Computed values

Task: estimate the r²SCAN+rVV10 result for Ba2CdTe3 (Pnma) (temperature: 300).
Answer: c-axis κ_lat at 300 K from first-principles Boltzmann transport (r²SCAN) 0.78 W/m·K

Q: What does r²SCAN+rVV10 give for BiRhTe (P2_13) (temperature: 300)?
A: The c-axis κ_lat at 300 K from first-principles Boltzmann transport (r²SCAN) is 10.98 W/m·K.

Q: What does r²SCAN give for SrGeSe2 (P21/c) (temperature: 300)?
A: The c-axis κ_lat at 300 K from first-principles Boltzmann transport (r²SCAN) is 2.79 W/m·K.

Task: estimate the r²SCAN+rVV10 result for Fe3RuS8 (P2/m) (temperature: 300).
Answer: c-axis κ_lat at 300 K from first-principles Boltzmann transport (r²SCAN) 36.90 W/m·K

Q: What does r²SCAN+rVV10 give for SnSeS (P-3m1) (temperature: 300)?
A: The c-axis κ_lat at 300 K from first-principles Boltzmann transport (r²SCAN) is 0.89 W/m·K.

Q: What does r²SCAN+rVV10 give for KGaSb4 (Pnma) (temperature: 300)?
A: The c-axis κ_lat at 300 K from first-principles Boltzmann transport (r²SCAN) is 0.72 W/m·K.

Q: What does r²SCAN+rVV10 give for CuHg2AlS4 (I-42m) (temperature: 300)?
A: The c-axis κ_lat at 300 K from first-principles Boltzmann transport (r²SCAN) is 0.52 W/m·K.

Task: estimate the r²SCAN+rVV10 result for CdBr (P63/mmc) (temperature: 300).
Answer: c-axis κ_lat at 300 K from first-principles Boltzmann transport (r²SCAN) 0.65 W/m·K

Task: estimate the r²SCAN result for rhombohedral BiAlO3 (R3c) (temperature: 300).
Answer: c-axis κ_lat at 300 K from first-principles Boltzmann transport (r²SCAN) 5.12 W/m·K

Q: What does r²SCAN give for pre-perovskite lead titanate (I4/m) (temperature: 300)?
A: The c-axis κ_lat at 300 K from first-principles Boltzmann transport (r²SCAN) is 2.77 W/m·K.
When PbTiO3 (P4mm) is measured, the thermal conductivity is 2 W/(m K) (single crystal).

Task: estimate the r²SCAN result for LiBe2BO4 (I-4) (temperature: 300).
Answer: c-axis κ_lat at 300 K from first-principles Boltzmann transport (r²SCAN) 87.69 W/m·K

Q: What does r²SCAN give for HgAsP (Pna2_1) (temperature: 300)?
A: The c-axis κ_lat at 300 K from first-principles Boltzmann transport (r²SCAN) is 1.33 W/m·K.

Task: estimate the r²SCAN+rVV10 result for GaAl4As5 (P3m1) (temperature: 300).
Answer: c-axis κ_lat at 300 K from first-principles Boltzmann transport (r²SCAN) 29.50 W/m·K

Task: estimate the r²SCAN+rVV10 result for Cs2Cd4ZnSnSe8 (C2/c) (temperature: 300).
Answer: c-axis κ_lat at 300 K from first-principles Boltzmann transport (r²SCAN) 0.34 W/m·K

Task: estimate the r²SCAN+rVV10 result for HfTiS6 (Pm) (temperature: 300).
Answer: c-axis κ_lat at 300 K from first-principles Boltzmann transport (r²SCAN) 1.59 W/m·K